{"formula": "Sc3Zr3PdTe2", "sg": "P-62m", "xc": "r2SCAN", "DOS(EF) [per eV per atom]": 0.95}
{"formula": "triclinic Cs₂NiN₄O₁₂", "sg": "P1̄", "xc": "r2SCAN+U", "local magnetic moment on Ni [Bohr magnetons]": 1.68}
{"formula": "orthorhombic K₃SbS₄", "xc": "AM05", "theoretical band gap [eV]": 2.28}
{"formula": "LiBSe2", "sg": "I-42d", "xc": "r2SCAN0", "theoretical band gap [eV]": 3.74}
{"formula": "monoclinic C₄H₁₀Se", "sg": "P2₁", "case": "at 3 GPa", "xc": "rVV10", "directionally averaged hole effective mass (harmonic mean) [m₀]": 3.997}
{"formula": "tetragonal Li₂CaSr₃", "sg": "P4/mmm", "xc": "r2SCAN+D4", "mean density of states in a window of roughly ±0.2 eV centred on EF [states/eV per atom]": 1.000}
{"formula": "rhombohedral V₆C₃O", "sg": "R3", "xc": "PET-OMAD-S (machine-learned potential)", "atomic volume [Å^3/atom]": 9.9}
{"formula": "orthorhombic ReHo₃B₇", "sg": "Cmcm", "xc": "r2SCAN", "orbital-resolved DOS at EF for Ho 5d (eV⁻¹ per Ho atom)": 0.32, "orbital-resolved DOS at EF for Re 5d (eV⁻¹ per Re atom)": 1.44, "orbital-resolved DOS at EF for B 2p (eV⁻¹ per B atom)": 0.11}
{"formula": "rhombohedral PbCdC₂O₆", "sg": "R3̄", "xc": "HSE06", "theoretical band gap [eV]": 4.93}
{"formula": "Fm-3m AgBr(100) on I-42m Cu2CdGeSe4(001)", "xc": "r2SCAN+rVV10", "separation work [J/m^2]": 0.63, "minimum interfacial distance [Å]": 2.68, "dipole potential step across the interface [eV]": 0.01}
{"formula": "trigonal Ga₂Ag₇", "sg": "P3̄1m", "xc": "r2SCAN", "bandwidth of hyperbolic dispersion [eV]": 0.00, "absorptive part ε2 of the interband dielectric function averaged from 800 to 2500 nm": 39}
{"formula": "β-AlCaNaF₆", "xc": "r2SCAN", "remark": "signs depend on the cell's orientation", "ionic Pockels coefficient r11 [pm/V]": -0.90, "ionic Pockels coefficient r41 [pm/V]": -0.11}
{"formula": "orthorhombic Ta₄Ti₄C₇N", "sg": "Fdd2", "case": "far pair", "xc": "r2SCAN", "remark": "doubtful", "binding energy Eb of the defect pair (negative for attraction) [eV]": 0.090}
{"formula": "rhombohedral AgPt₃Sc₄", "sg": "R3̄m", "xc": "r2SCAN", "formation energy from the elements [eV atom⁻¹]": -1.07}
{"formula": "trigonal Ru₇Ir₅", "sg": "P3m1", "xc": "SevenNet-0 (machine-learned potential)", "shear modulus (VRH average) [GPa]": 52.88, "modulus of elasticity (Hill average) [GPa]": 150.0, "C11 [GPa]": 370.3, "C12 [GPa]": 282.5, "C13 [GPa]": 260.4, "C33 [GPa]": 413.1}
{"formula": "cubic InNi₄Y", "sg": "F4̄3m", "xc": "r2SCAN", "lowest zone-centre optic mode frequency (negative when imaginary) [cm-1]": 119.2}
{"formula": "orthorhombic SnAu₂BaS₄", "sg": "C222₁", "case": "gold-on-barium antisite defect", "xc": "r2SCAN+rVV10 with HSE06 band edges", "ZPL (e⁻ capture at q = 0) [eV]": 1.24, "Franck-Condon shift dFC for capture of an electron by a center of charge 0 [eV]": 0.56, "avg. phonon energy (e⁻ capture at q = 0) [meV]": 19, "classical ΔEb for nonradiative electron capture at charge 0 [eV]": 0.21, "emission peak energy for radiative electron capture in charge state 0 [eV]": 0.69, "PL FWHM (300 K, electron capture, initial charge 0) [eV]": 0.41}
{"formula": "orthorhombic TlLa₂N", "sg": "Cmcm", "case": "(150) slab", "xc": "r2SCAN", "γ_surf [J/m^2]": 0.76}
{"formula": "orthorhombic BiSc₄Se₂", "sg": "Cmcm", "xc": "r2SCAN", "atomic volume [Å^3/atom]": 22.7}
{"formula": "trigonal AcLi₂CsSb₂", "sg": "P3̄m1", "xc": "r2SCAN+rVV10", "energy above hull (E_hull) [meV atom⁻¹]": 0.0, "cohesive energy Ec [eV atom⁻¹]": 3.22, "density ρ [g/cc]": 5.12, "ΔEf with SOC [eV atom⁻¹]": -0.977}
{"formula": "rhombohedral IrRh₂RuLa₆", "sg": "R3", "xc": "r2SCAN", "remark": "metallic, and in good metals electrons carry most of the heat", "Pugh's ratio B/G": 3.04, "longitudinal speed of sound [km s⁻¹]": 3.19, "transverse acoustic velocity [km s⁻¹]": 1.53, "vm [km s⁻¹]": 1.72, "characteristic Debye temperature Θ [K]": 166, "κ_min [W/(m·K)]": 0.37}
{"formula": "Fm-3m NaBr(100) on I-4 ZnIn2Se4(001), fit 2", "xc": "r2SCAN+rVV10 with HSE06 band edges", "valence band offset ΔEv (positive if lower in ZnIn₂Se₄) [eV]": -1.95, "conduction band offset ΔEc (positive if lower in ZnIn₂Se₄) [eV]": 1.57}
{"formula": "tetragonal InYLa₂O", "sg": "P4/mmm", "xc": "r2SCAN+rVV10", "L*": 79, "CIELAB a* (+ red, − green)": 3, "b*": 4, "colour coordinate C* (CIELAB)": 6}
{"formula": "triclinic MnCoTlCl₆", "sg": "P1", "xc": "r2SCAN+U+rVV10", "electron density-of-states effective mass [m₀]": 2.5, "CB effective density of states at 300 K [cm^-3]": 9.8e+19, "gap to the next-higher conduction band in the same spin channel [eV]": 2.35, "separation between the spin-up and spin-down conduction band minima [eV]": 2.82, "mh* [m₀]": 1.1, "valence-band density-of-states effective mass [m₀]": 1.6}